With DFT (PBEsol), we obtain for Zr3IrRh2Zn3 [P-62m] a conventional cell volume (9 atoms) of 146.9 Å³.

With DFT (PBE), we obtain for GeCu2O4 [I-42m] a conventional cell volume of 173.4 Å³, a number of formula units Z of 2 and a volume per atom of 12.38 Å³.

Calculations on Zn3Se2S [I-4m2] with r2SCAN meta-GGA yield a conventional cell volume (12 atoms) of 257.5 Å³ and a volume per atom of 21.46 Å³.

With r2SCAN+SOC, we obtain for SrRhSi3 [I4mm] a conventional cell volume (10 atoms) of 181.2 Å³.

With r2SCAN+rVV10, we obtain for PdPtP4 [P21/c] a conventional cell volume (12 atoms) of 187.1 Å³.

With r2SCAN+rVV10, we obtain for Y4BiAs3 [P63/mmc] a conventional cell volume (16 atoms) of 416.6 Å³ and a volume per atom of 26.04 Å³.

With r2SCAN meta-GGA, we obtain for Sc4Sb3 [C2/m] a conventional cell volume of 700.0 Å³ and a number of atoms in the cell of 28.

With r2SCAN+rVV10, we obtain for Ta2Ga5Al [P-4m2] a conventional cell volume of 123.3 Å³, a number of atoms in the cell of 8 and a volume per atom of 15.41 Å³.

Calculations on BaAuZn3 [I4mm] with optB86b-vdW yield a conventional cell volume (10 atoms) of 221.2 Å³.

Calculations on half-Heusler ScPtBi with r2SCAN meta-GGA yield a conventional cell volume (12 atoms) of 273.0 Å³.

With r2SCAN meta-GGA, we obtain for Nd2Ti2O5Se2 [I4/mmm] a conventional cell volume (22 atoms) of 364.8 Å³.

With rVV10, we obtain for HfZrSe10 [Amm2] a conventional cell volume of 647.7 Å³ and a number of atoms in the cell of 24.

Calculations on GdIn4Te5 [I4/m] with r2SCAN+rVV10 yield a conventional cell volume (Z = 2) of 624.8 Å³ and a volume per atom of 31.24 Å³.

Calculations on rhombohedral BTO with rigid-ion Morse (force field) (remark: doubtful) yield a conventional cell volume (hexagonal axes) of 192.4 Å³, a number of atoms in the cell of 15 and a volume per atom of 12.82 Å³.

With r2SCAN+rVV10, we obtain for Na3As-type sodium phosphide a conventional cell volume (Z = 2) of 180.5 Å³ and a volume per atom of 22.56 Å³.

With AM05, we obtain for TlCl [Fm-3m] a conventional cell volume (8 atoms) of 259.3 Å³.